[PBE] MgS2O7 in C2/c: net magnetic moment = 0.00 μB/formula unit
[r2SCAN] OsTl3K2O6 in No. 12: total spin moment = 1.00 μB per formula unit